| Compound | Symmetry | Case | Theory | Remark | Result |
|---|---|---|---|---|---|
| CuCoO2 delafossite | - | temperature: 300 | Boltzmann equation in r2SCAN+U | - | mean phonon thermal conductivity κ_ph at 300 K calculated using r2SCAN with a Hubbard U correction 117.5 W/(m K); minimum over directions of the lattice thermal conductivity κ_l at 300 K from Boltzmann transport using r2SCAN with a Hubbard U correction 112.74 W/(m K); lattice thermal conductivity anisotropy κ_max/κ_min at 300 K (r2SCAN+U, BTE) 1.06; r2SCAN+U BTE mode-averaged phonon linewidth normalized by frequency at 300 K 1.59 %; proportion of κ_lat due to intermode phonon tunnelling at 300 K (Boltzmann transport, r²SCAN+U) 0.07 % |
| CuPtO2 | Pmna | temperature: 300 | Boltzmann equation in r2SCAN+U | without scattering by spins | mean phonon thermal conductivity κ_ph at 300 K calculated using r2SCAN with a Hubbard U correction 52.0 W/(m K); minimum over directions of the lattice thermal conductivity κ_l at 300 K from Boltzmann transport using r2SCAN with a Hubbard U correction 42.42 W/(m K); lattice thermal conductivity anisotropy κ_max/κ_min at 300 K (r2SCAN+U, BTE) 1.36 |